DFT results

DFT (r2SCAN) run on Sc3TaCo4 (space group P4/mmm) finished: cell volume = 118.9 Å³, number of formula units Z = 1
DFT (r2SCAN) run on Li₃KS₂ (space group P3̄m1) finished: unit cell volume = 109.3 Å³, number of formula units Z = 1
WC run on CdBeSe₂ (space group P4̄m2) finished: conventional cell volume (4 atoms) = 88.12 Å³, volume per atom = 22.03 Å³
r²SCAN+rVV10 run on Sn₄MoS₁₀ (space group C2/m) finished: cell volume V = 673.3 Å³, number of atoms in the cell = 30
DFT-LDA run on CuPN₂ (space group I4̄2d) finished: conventional cell volume (Z = 4) = 148.4 Å³, volume per atom = 9.274 Å³
MACE-MPA-0 (machine-learned potential) run on InScO (space group R3̄m) finished: unit-cell volume (hexagonal axes) = 334.1 Å³, number of formula units Z = 6
hybrid DFT (HSE06) run on Au₅Y (space group P6/mmm) finished: unit cell volume (6 atoms) = 122.3 Å³
PBE0 run on RbTl4F5 (space group C2) finished: unit-cell volume = 653.6 Å³, number of formula units Z = 2, volume per atom = 32.68 Å³
r²SCAN+D4 run on GaSCl (space group Pnnm) finished: unit cell volume (12 atoms) = 286.6 Å³
DFT (r2SCAN) run on AlInCr₄C₂ (space group P6̄m2) finished: unit cell volume = 101.3 Å³, number of formula units Z = 1
DFT (PBE) run on GeSiO₄ (space group P2₁) finished: unit cell volume (12 atoms) = 185.6 Å³, volume per atom = 15.47 Å³
DFT (r2SCAN) run on AlNiCo₂ (space group P4/mmm) finished: unit cell volume = 45.20 Å³, number of formula units Z = 1
r²SCAN+U run on Fe2O3 (space group Cmc21) finished: cell volume V = 318.0 Å³, number of formula units Z = 4, volume per atom = 15.90 Å³
DFT (PBEsol) run on Pt₃Ti₃Ge₂Si (space group I4̄m2) finished: cell volume (Z = 2) = 310.1 Å³
PET-OMAD-S (machine-learned potential) run on Sn₃Mg (space group Pm3̄m) finished: cell volume = 99.29 Å³, number of atoms in the cell = 4, volume per atom = 24.82 Å³
GFN1-xTB (tight binding) run on InGaAl2NAs3 (space group Amm2) (remark: doubtful: it relaxed to a cell whose proportions differ from the given one's by over 8%) finished: unit-cell volume (Z = 2) = 311.2 Å³
DFT (PBEsol) run on NiPt₂Ti₃ (space group P2₁/m) finished: cell volume V = 176.0 Å³, number of atoms in the cell = 12
r²SCAN+rVV10 run on AuKTe (space group P6₃/mmc) finished: volume of the conventional unit cell = 182.2 Å³, number of formula units Z = 2, volume per atom = 30.36 Å³
hybrid DFT (HSE06) run on Ba2Rh2Si (space group R-3m) finished: volume of the unit cell (hexagonal axes) = 456.2 Å³, number of formula units Z = 3
DFT (PBEsol) run on Na₄SiCN₄ (space group C2/m) finished: unit cell volume = 284.3 Å³, number of atoms in the cell = 20
DFT (PBEsol) run on Li2MgSiSe4 (space group I-4) finished: unit cell volume = 374.9 Å³, number of formula units Z = 2
DFT (PBEsol) run on AlNi₂Si₂ (space group P3̄m1) finished: volume of the unit cell (5 atoms) = 62.53 Å³
DFT (r2SCAN) run on Ru₃MoTi₄ (space group P4/mmm) finished: cell volume V = 117.9 Å³, number of formula units Z = 1, volume per atom = 14.74 Å³
PET-OMat-S+D3(BJ) (machine-learned potential) run on hexagonal indium nitride finished: unit-cell volume = 63.00 Å³, number of atoms in the cell = 4